We ran DFT-r2SCAN on hexagonal CeNiGa (space group P-62m, no. 189) and found that its ε_1 at 633 nm is 1.2 and its imaginary dielectric function ε_2(633 nm) is 20.